DFT-r2SCAN gives Ba2Ag3Au4In (P-4m2) a unit cell volume (Z = 1) of 252.5 Å³ and a volume per atom of 25.25 Å³.